Formula  Space group  Method  Conventional cell volume (hexagonal axes) [Å³]  Number of atoms in the cell  Volume per atom [Å³]
rhombohedral VCrGa$_2$O$_6$  R3  GGA-PBE  303.9  30  10.13